Crystal & Space group & Case & Functional & Remark & Result \\
\hline
MgS2 & Pa-3 & electron transport & HSE06+SOC & - & highest power factor over relaxation time (300 K) 33 ×10¹⁰ W/(m K² s); highest power factor over relaxation time (600 K) 71 ×10¹⁰ W/(m K² s); highest power factor over relaxation time (900 K) 91 ×10¹⁰ W/(m K² s) \\
Zr3Bi2 & R-3m & - & OFR2 & - & volume 25 Å³/atom \\
ScMg4Pd15 & P4/mmm & - & r2SCAN & - & states at the Fermi level per eV per atom of its element (Sc 3d) 0.51; states at the Fermi level per eV per atom of its element (Pd 4d) 0.92 \\
HfPdPtGa & F-43m & - & r2SCAN & - & calculated band gap 0.0 eV \\
Zn3TlInSe6 & R3 & - & PET-OMat-S+D3(BJ) (machine-learned potential) & - & energy of formation -0.5 eV/atom \\
BaMg9Zn2 & I4_1/amd & - & r2SCAN & - & quadrupole coupling size (Zn) 6.48 MHz; highest NQR line (Zn) 1.74 MHz \\
K2CeHo2S6 & C2/m & - & HSE06 & 4f levels left out & calculated least direct gap 2.57 eV \\
Sr3Pt & P312 & La replacing Sr (La_Sr), 1 in 18 & SevenNet-0 (machine-learned potential) & - & substitution energy 0.1 eV \\